DFT-r2SCAN run on LS2 (Li2Si2O5) (Ccc2) finished: Miller ratio = 0.042 pm/V